Computed values

- LaCuGa3 [I4mm, No. 107]: r2SCAN unit-cell volume (10 atoms) 190.6 Å³, volume per atom 19.06 Å³
- Rb2Zn3Te4 [Ibam, No. 72]: r2SCAN+rVV10 cell volume 1158 Å³, number of atoms in the cell 36